Calculated properties

Li2NbVS4 (P-6m2) by DFT-r2SCAN => hole effective mass in the ab plane 0.99 m0, mh* along c 2.7 m0
Na2HgSe2 (I4/mmm) by r2SCAN+rVV10 => hole effective mass in the ab plane 0.87 m0, mh* along c 1.5 m0
C6H5Cl2NaO4S (P21/c) by r2SCAN+rVV10 => mh* along b 6.4 m0, mh* along c 8.5 m0
CoNaKCl4 (P21/m) by r2SCAN+U+rVV10 => mh* along b 10 m0, effective hole mass along a direction 2° from the a axis 24 m0, m* of holes at 2° from the normal to (001) 34 m0
Th2CeSr3P6 (C2/m) by r2SCAN+rVV10 => effective hole mass parallel to a 0.74 m0, mh* along b 0.74 m0, out-of-plane hole effective mass (⊥ ab) 1.1 m0
CrLi2KH6 (Pnnm) by DFT-r2SCAN => effective hole mass parallel to a 1.1 m0, mh* along b 2.0 m0, mh* along c 4.9 m0
Ba3PN (P63/mmc) by r2SCAN+rVV10 => hole effective mass in the ab plane 0.62 m0, mh* along c 0.23 m0
Pb3Rb2Br8 (C2/m) by r2SCAN+rVV10 => mh* along b 2.9 m0, effective hole mass along a direction 7° from the a axis 3.7 m0, m* of holes at 7° from the normal to (001) 4.7 m0
VCeNaO5 (C2/c) by DFT-r2SCAN => mh* along c 0.71 m0
AcGeRuO6 (P-31c) by DFT-r2SCAN => hole effective mass in the ab plane 6.2 m0, mh* along c 5.4 m0
NpBa3KS6 (R-3c) by r2SCAN+rVV10 => hole effective mass in the ab plane 3.0 m0, mh* along c 8.6 m0
LaCaLiS3 (Pnma) by DFT-r2SCAN => mh* along c 0.71 m0, effective hole mass parallel to a 0.99 m0, mh* along b 3.0 m0
Ga2RaBr6 (R3) by r2SCAN+rVV10 => hole effective mass in the ab plane 8.7 m0, mh* along c 1.1 m0
IrK3O3 (P63/mmc) by DFT-r2SCAN => hole effective mass in the ab plane 44 m0, mh* along c 3.0 m0
InBi3Se6 (P21/m) by r2SCAN+rVV10 => hole effective mass at 7° from [10−1] 0.72 m0, hole effective mass at 17° from [101] 0.96 m0, mh* along b 1.1 m0
Bi2Se4Cl7 (P-1) by r2SCAN+rVV10 => hole effective mass at 5° from [10−1] 3.0 m0, mh* (6° from b*) 11 m0, hole effective mass at 14° from [101] 33 m0
YLi5S4 (Immm) by DFT-r2SCAN => mh* along b 0.26 m0, effective hole mass parallel to a 1.1 m0, mh* along c 6.0 m0
Mn2CaP2 (I4/mmm) by DFT-r2SCAN => hole effective mass in the ab plane 1.9 m0, mh* along c 0.56 m0
ZnSr3Si2 (P21/c) by DFT-r2SCAN => effective hole mass along a direction 5° from the a axis 2.4 m0, mh* along b 3.0 m0, m* of holes at 5° from the normal to (001) 3.5 m0
ordered Rb0.5K0.5S (P-62m) by r2SCAN+rVV10 => hole effective mass in the ab plane 5.5 m0, mh* along c 1.6 m0
Co3Ta4Se12 (P-1) by r2SCAN+rVV10 => effective hole mass along a direction 2° from the a axis 0.16 m0, mh* (2° from b*) 5.1 m0, out-of-plane hole effective mass (⊥ ab) 11 m0
C6H6N2O2 (P21/c) by r2SCAN+rVV10 => effective hole mass along a direction 11° from the a axis 3.4 m0, mh* along b 5.0 m0, m* of holes at 11° from the normal to (001) 6.8 m0
ErSeF (Pnma) by DFT-r2SCAN => mh* along b 0.26 m0, mh* along c 1.2 m0, effective hole mass parallel to a 1.4 m0
Cs6HgBr5 (C2/m) by r2SCAN+rVV10 => effective hole mass parallel to a 5.2 m0, mh* along b 30 m0
Gd2VO8P (I-4m2) by DFT-r2SCAN => hole effective mass in the ab plane 4.8 m0, mh* along c 9.7 m0
C13H8Br3NO (P-1) by r2SCAN+rVV10 => hole effective mass at 12° from [1−10] 2.3 m0, effective hole mass along a direction 20° from the a axis 6.7 m0, m* of holes at 9° from the normal to (001) 22 m0
Bi2O3 (Fdd2) by DFT-r2SCAN => effective hole mass parallel to a 0.66 m0, mh* along b 0.92 m0, mh* along c 3.9 m0
Eu2TeI2 (P-3m1) by r2SCAN+rVV10 => hole effective mass in the ab plane 4.0 m0
PuNa2GeTe4 (P2/m) by r2SCAN+rVV10 => effective hole mass along a direction 4° from the a axis 0.34 m0, mh* along b 0.73 m0, m* of holes at 4° from the normal to (001) 1.3 m0
BaSnTe2 (P4/mmm) by r2SCAN+rVV10 => hole effective mass in the ab plane 0.12 m0, mh* along c 0.25 m0
V2PaK3S6 (C2/m) by DFT-r2SCAN => hole mass 21° off the bc-plane normal 24 m0, effective mass of holes in the plane normal to that direction 34 m0
In2Ba3O5Se (P4/mmm) by DFT-r2SCAN => hole effective mass in the ab plane 0.82 m0